When YUS4 in C2/m is calculated with r2SCAN+rVV10, the m_n* at 19° to the bc-plane normal is 18 m_0 and the electron effective mass perpendicular to that direction is 10 m_0. We ran r2SCAN on intermetallic Fe4RhPt in #216 and found that its ⟨V_Bader⟩(Fe) is 10.4 Å^3, its ⟨V_Bader⟩(Rh) is 16.3 Å^3 and its ⟨V_Bader⟩(Pt) is 18.8 Å^3. When the 121Sb Mössbauer spectrum of Ba6TlSb2I3 in #12 is calculated with r2SCAN+rVV10, the antimony isomer shift referenced to InSb is 1.11 mm/s, the Sb quadrupole coupling constant is -1.88 mm/s, the V_zz(Sb) is 4.28 ×10²¹ V/m² and the asymmetry parameter η of the Sb EFG tensor is 0.51. We ran SevenNet-l3i5 (machine-learned potential) on intermetallic Ba3SrMg4 in #123 (+3% uniaxial strain along [001]) and found that its strain energy per atom is 0.976 meV/atom and its uniaxial normal stress (compression negative) is 0.240 GPa. We ran r2SCAN on Ba3CuSb2O9 in #12 and found that its band gap pressure coefficient is 3.4 meV/GPa, its calculated volume deformation potential of the band gap a_V is -0.45 eV, its calculated logarithmic volume derivative of the minimum direct bandgap is -0.45 eV, its log-log slope of magnetic moment versus volume is -0.13 and its bulk modulus of elasticity is 134 GPa. When Sc2AlN3 in P-3m1 (-1.5% biaxial strain in the (0001) plane, other dimensions held) is calculated with PBEsol, the strain energy per atom is 8.688 meV/atom and the average in-plane stress (tensile positive) is -9.264 GPa. When the potassium lead chromium oxide K2PbCr2O8 in #166 is calculated with r2SCAN, the band gap pressure coefficient is 5.4 meV/GPa, the calculated volume deformation potential of the band gap a_V is -0.25 eV, the calculated logarithmic volume derivative of the minimum direct bandgap is 1.69 eV and the bulk modulus of elasticity is 45.8 GPa. When t-HfO2 (+1.6% uniaxial strain along [110], other dimensions held) is calculated with AK13, the CBM effective mass is 0.90 m_0. When TiNi5Ge in P4/mmm is calculated with r2SCAN, the imaginary dielectric function ε_2 (interband only) at 0.5 eV is 12, the imaginary dielectric function ε_2 (interband only) at 0.75 eV is 23, the imaginary dielectric function ε_2 (interband only) at 1 eV is 34, the imaginary dielectric function ε_2 (interband only) at 1.25 eV is 51, the imaginary dielectric function ε_2 (interband only) at 1.5 eV is 52 and the imaginary dielectric function ε_2 (interband only) at 2 eV is 42. We ran r2SCAN on scheelite-type NaLaMo2O8 in #82 and found that its atomic volume is 13.8 Å3/atom. When Se substituting for Ge or Si at the PtSi(110)/Si0.5Ge0.5(111) interface (1.25×10¹⁴ per cm²) is calculated with r2SCAN (remark: an idealized interface; this method failed its lab check), the relative energy (Ge site in bulk-like Si0.5Ge0.5 vs. main interface site) is 1.74 eV, the energy at the Ge site in the sixth atomic layer of Si0.5Ge0.5 relative to the main interface site is 1.58 eV, the energy to move the dopant from the main interface site to the Si site in the third atomic layer of Si0.5Ge0.5 is 0.91 eV, the energy change on moving the impurity from the main interface site to the Ge site in the first atomic layer of Si0.5Ge0.5 is 0.26 eV, the energy change on moving the impurity from the main interface site to the Si site in the first atomic layer of PtSi is 0.00 eV and the energy at the Si site in the second atomic layer of PtSi relative to the main interface site is 0.03 eV. We ran PET-MAD-S 1.6 (machine-learned potential) on the sodium thallium gallium fluoride NaTl2GaF6 in #164 and found that its formation energy per atom is -2.57 eV/atom.